DFT results

Task: estimate the HSE06 result for Fr2AgCl5 [I4mm].
Answer: computed Eg (direct) 1.27 eV, computed band gap including spin-orbit coupling 1.01 eV and computed SOC-corrected minimum direct gap 1.24 eV

Task: estimate the r2SCAN result for La4Pt2In5 [P2/m].
Answer: real relative permittivity (n² − k²) at 633 nm -5.5 and ε2 at 633 nm 15

Task: estimate the r2SCAN+rVV10 result for Y3GaTe2 [Immm].
Answer: density of states at the Fermi level 0.25 per eV per atom

Task: estimate the r2SCAN result for Ti4Rh3Cu4 [Immm].
Answer: density of states at the Fermi level 0.59 per eV per atom

Q: What does HSE06 give for a substitutional N impurity at the O site in non-crystalline La18.18Si18.18O63.64 (mean value for the sites sampled) (remark: this method missed its lab check; a learned potential made the glass; only 2 of 6 sites gave a value)?
A: The vertical CTL (+1 → 0) vs. VBM is 2.94 eV and the EC − Et, vertical transition +1 → 0 is 2.80 eV.

Q: What does r2SCAN+rVV10 give for PHF2 [P2_12_12_1]?
A: The electron DOS effective mass is 2.4 m_0, the NC (300 K) is 9.4e+19 cm⁻³, the splitting between the lowest and second-lowest conduction bands is 0.00 eV, the hole eff. mass is 1.3 m_0, the mdh* is 4.1 m_0 and the effective DOS Nv (T = 300 K) is 2.1e+20 cm⁻³.

Task: estimate the r2SCAN result for U2Co3Ge [P6_3/mmc].
Answer: magnitude of e²qQ/h at the Ge site 7.70 MHz and highest NQR transition frequency for Ge 1.28 MHz

Task: estimate the LDA+SOC result for a 2D form of WMoO6 (remark: doubtful).
Answer: IP 8.48 eV

Experimentally, ZnSiO3 (ilmenite) has a bulk modulus of 216 GPa (K' assumed 4, static compression XRD).
Q: What does r2SCAN give for zinc metasilicate [Pbca]?
A: The pressure derivative of the band gap is 20.6 meV/GPa, the computed derivative of the band gap with respect to ln V is -1.30 eV, the computed direct-gap volume deformation potential aV is -1.31 eV and the bulk modulus under hydrostatic loading is 62.9 GPa.

Task: estimate the r2SCAN result for La3Ag3Ga8 [Immm].
Answer: ε″ (interband, 0.5 eV) 49, ε″ (interband, 0.75 eV) 50, ε″ (interband, 1 eV) 37, ε″ (interband, 1.25 eV) 34, ε″ (interband, 1.5 eV) 38 and ε″ (interband, 2 eV) 28

Q: What does r2SCAN give for FeCoNi2 [P4/mmm] (biaxially strained by -2% in the (001) plane)?
A: The computed bandgap energy is 0.00 eV.

Task: estimate the r2SCAN result for Ba2ScRuO6 [Fm-3m].
Answer: average spin moment per Ru atom including induced moments 2.87 Bohr magnetons

Task: estimate the r2SCAN result for Sr2CuZn5 [Cmcm].
Answer: R at λ = 450 nm 67 %, R at λ = 550 nm 67 %, R at λ = 633 nm 72 % and R at λ = 650 nm 72 %

Q: What does PBEsol give for half-Heusler TiRhBi?
A: The wavenumber of the lowest-lying optical phonon at the Brillouin zone centre (negative if imaginary) is 180.3 cm⁻¹, the mean electronic dielectric constant ε∞ is 21.80, the directionally averaged lattice thermal conductivity κL at room temperature is 13.37 W/mK, the direction-averaged lattice contribution to the thermal conductivity at room temperature with every element isotopically pure is 13.50 W/mK, the long-wavelength index of refraction (isotropic average) is 4.669 and the birefringence (ne − no) is 0.000.

Task: estimate the r2SCAN result for (H3O)LiSO4 [Pna2_1].
Answer: average on-site harmonic force constant for lithium 67 N/m, average on-site harmonic force constant for hydrogen 202 N/m, average on-site harmonic force constant for sulfur 1267 N/m and average on-site harmonic force constant for oxygen 429 N/m

Task: estimate the r2SCAN result for TiZrCoSi2 [C2/m].
Answer: DOS within ~0.2 eV of EF 0.689 states/eV per atom

Q: What does r2SCAN+U give for Sr2CoO3Cl [P2_1/m]?
A: The Pugh's ductility index (B/G) is 1.94, the vl is 4.98 km/s, the transverse sound velocity is 2.75 km/s, the mean acoustic wave velocity is 3.07 km/s, the Debye temp. is 364 K and the glass limit of κ_lat is 0.93 W/mK.

Task: estimate the r2SCAN result for Cu3FeS8 [R-3].
Answer: mean atomic volume 15.3 Å3/atom

Task: estimate the r2SCAN+rVV10 result for Sc2GeSe4 [Fd-3m].
Answer: mean atomic volume 25.4 Å3/atom

Q: What does HSE06 with spin–orbit coupling give for Hg0.0625Mg0.9375S0.625Te0.375/In0.8125Al0.1875As on InP(110) (remark: this method failed a lab check: barrier for electrons)?
A: The barrier height for electrons going from Hg0.0625Mg0.9375S0.625Te0.375 to In0.8125Al0.1875As is -0.884 eV.

Task: estimate the HSE06 result for the Mg2Cd2TeSe3(001) surface [C2] (top layer a half-occupied layer of Se, then Cd, from the bulk band edges).
Answer: E_vac − E_CBM 4.58 eV

Q: What does r2SCAN give for ZrTi3C2 [P-3m1]?
A: The elastic modulus c11 is 330 GPa, the elastic modulus c12 is 61.7 GPa, the elastic modulus c13 is 46.8 GPa, the elastic modulus c33 is 242 GPa, the elastic modulus c44 is 15.3 GPa and the elastic modulus c14 is 27.4 GPa.

Q: What does r2SCAN with HSE06 band edges give for Ni on Sn's site in Cu2ZnSnS4 [I-42m] (in the growth that favours it most)?
A: The E_form at the VBM (q = -1) is 1.68 eV and the E_form at the VBM (q = -2) is 2.97 eV.

Task: estimate the r2SCAN+rVV10 result for RbLiAl2Cl8 [R-3].
Answer: computed Eg (direct) 6.34 eV

Task: estimate the HSE06 with spin–orbit coupling result for hole carriers in tin(II) phosphite [Cc].
Answer: Seebeck coefficient α for a doping density of 1e+18/cm³ at room temperature 567 μV K⁻¹, Seebeck coefficient α for a doping density of 1e+19/cm³ at room temperature 370 μV K⁻¹, Seebeck coefficient α for a doping density of 1e+20/cm³ at room temperature 180 μV K⁻¹ and Seebeck coefficient α for a doping density of 1e+21/cm³ at room temperature 48 μV K⁻¹

Q: What does SevenNet-l3i5 (machine-learned potential) give for Ta5Cr [Cmmm]?
A: The bulk modulus B is 197 GPa.

Task: estimate the r2SCAN result for Ca2Ir3CuSn4 [P-4m2].
Answer: ΔHf -0.43 eV/atom

Task: estimate the r2SCAN result for Y3ScO6 [R-3] (uniaxial strain ∥ [0001]: +3%).
Answer: mean atomic volume 14.3 Å3/atom

Q: What does r2SCAN give for La3Au7Ge4 [C2/m]?
A: The elastic modulus c46 is -19.6 GPa.

Q: What does r2SCAN give for Ti2Fe2Ir2GaAl [P-4m2]?
A: The hull distance is 23 meV per atom, the crystal binding energy relative to isolated atoms is 5.62 eV/atom, the ρ_calc is 10.85 g cm⁻³ and the ΔEf with SOC is -0.689 eV/atom.

Task: estimate the SCAN+rVV10 result for a neutral Pd-on-Sn antisite defect in Pd2CuSn [P4/mmm] (supercell size: 32 atoms, reference: pure elements) (remark: doubtful: it includes the strain energy of another functional's geometry).
Answer: E_form 0.44 eV

Task: estimate the r2SCAN with HSE06 band edges result for a Zn self-interstitial in 10H-zinc(II) sulfide (growth conditions most conducive to defect formation) (remark: further charges may be stable).
Answer: E_form at the VBM (q = +2) -1.29 eV, E_form at the VBM (q = +1) 0.95 eV and E_form at the VBM (q = 0) 3.33 eV